First-principles data

Calculations on Cu2AgRh (space group Pmm2) with GGA-PBEsol yield a volume of the conventional unit cell of 53.79 Å³ and a number of formula units Z of 1.
Calculations on In4Sb3Bi (space group Cm) with GGA-PBEsol yield a volume of the conventional unit cell of 1134 Å³, a number of atoms in the cell of 32 and a volume per atom of 35.44 Å³.
Calculations on PbLa2 (space group P63/mmc) with r²SCAN yield a volume of the conventional unit cell (Z = 2) of 198.7 Å³.
Calculations on GaCuSc (space group Pnma) with r²SCAN yield a volume of the conventional unit cell of 196.9 Å³ and a number of formula units Z of 4.
Calculations on Ac3NpO7 (space group Cmcm) with r²SCAN yield a volume of the conventional unit cell (44 atoms) of 771.3 Å³ and a volume per atom of 17.53 Å³.
With HSE06, we obtain for Zn4H2SeBr4 (space group Cmc21) a volume of the conventional unit cell (44 atoms) of 1230 Å³.
Calculations on Ni2NbSi2 (space group I4/mmm) with r²SCAN yield a volume of the conventional unit cell (10 atoms) of 127.6 Å³.
With GGA-PBEsol, we obtain for wurtzite GaP a volume of the conventional unit cell (Z = 2) of 82.05 Å³.
With r²SCAN, we obtain for Zn2Nb Laves phase a volume of the conventional unit cell (Z = 8) of 353.8 Å³.
With r²SCAN, we obtain for In3RhIr2TiZr2 (space group Amm2) a volume of the conventional unit cell of 327.1 Å³, a number of formula units Z of 2 and a volume per atom of 18.17 Å³.
Calculations on Hf2TaC3 (space group Immm) with GGA-PBE yield a volume of the conventional unit cell (12 atoms) of 145.2 Å³.
Calculations on CdAs2O6 (space group P-31m) with GGA-PBE yield a volume of the conventional unit cell of 104.1 Å³ and a number of atoms in the cell of 9.
With r2SCAN+rVV10, we obtain for Tl2Rb2Se2S (space group C2/m) a volume of the conventional unit cell (14 atoms) of 479.8 Å³ and a volume per atom of 34.27 Å³.
With r²SCAN, we obtain for Al3Te5 (space group Pnnm) a volume of the conventional unit cell of 1066 Å³, a number of formula units Z of 4 and a volume per atom of 33.32 Å³.
With GGA-PBEsol, we obtain for NbTaK2O6 (space group Pm) a volume of the conventional unit cell of 127.2 Å³ and a number of atoms in the cell of 10.
With LDA, we obtain for NbTaC2 (space group P-3m1) a volume of the conventional unit cell of 45.24 Å³ and a number of atoms in the cell of 4.
With WC, we obtain for Cs2SN2 (space group R-3m) a volume of the conventional unit cell (hexagonal axes, 15 atoms) of 413.8 Å³ and a volume per atom of 27.59 Å³.
With PBE+U, we obtain for Cr2Cs2Sb2O7 (space group C2/m) a volume of the conventional unit cell (Z = 2) of 575.1 Å³.
Calculations on alpha-SrCN2 with r²SCAN yield a volume of the conventional unit cell of 266.7 Å³ and a number of formula units Z of 4.
With PET-OMat-S (machine-learned potential), we obtain for Co2W (space group I4/mmm) a volume of the conventional unit cell (6 atoms) of 74.82 Å³.
With MS2, we obtain for rutile-type RuO2 a volume of the conventional unit cell (6 atoms) of 62.34 Å³ and a volume per atom of 10.39 Å³.
Calculations on Pd6GdNaO8 (space group Pm-3) with r²SCAN yield a volume of the conventional unit cell of 191.4 Å³ and a number of formula units Z of 1.
With r²SCAN, we obtain for Mn4Sr7BaGe8O4S24 (space group Cm) a volume of the conventional unit cell of 2290 Å³, a number of formula units Z of 2 and a volume per atom of 23.85 Å³.
Calculations on NbCa3O4 (space group Pm-3m) with GGA-PBEsol yield a volume of the conventional unit cell (8 atoms) of 99.01 Å³ and a volume per atom of 12.38 Å³.
Calculations on CdSiO3 (space group R-3) with TPSSh yield a volume of the conventional unit cell (hexagonal axes, 30 atoms) of 313.1 Å³.
Calculations on NaCs2P (space group P63/mmc) with BLYP+D3(BJ) yield a volume of the conventional unit cell (Z = 2) of 295.0 Å³.
Calculations on NiPtCo3Fe5 (space group P4mm) with EAM (force field) (remark: doubtful: it relaxed to a cell whose proportions differ from the given one's by over 8%) yield a volume of the conventional unit cell (Z = 1) of 115.0 Å³ and a volume per atom of 11.50 Å³.
With r²SCAN, we obtain for BeMn (space group Pm-3m) a volume of the conventional unit cell of 20.26 Å³ and a number of formula units Z of 1.
Calculations on SiGe7 (space group R3) with r²SCAN yield a volume of the conventional unit cell (hexagonal axes, 24 atoms) of 496.8 Å³ and a volume per atom of 20.70 Å³.
Calculations on Mo2S3Se (space group P3m1) with GFN1-xTB (tight binding) (remark: doubtful: it relaxed to a cell whose proportions differ from the given one's by over 8%) yield a volume of the conventional unit cell (6 atoms) of 110.7 Å³.
Calculations on AlZn6AuBa2 (space group C2/m) with r²SCAN yield a volume of the conventional unit cell (20 atoms) of 459.2 Å³.
Calculations on Ag2ZnSiS4 (space group Pmn21) with PBEsol+D3 yield a volume of the conventional unit cell of 312.4 Å³, a number of atoms in the cell of 16 and a volume per atom of 19.53 Å³.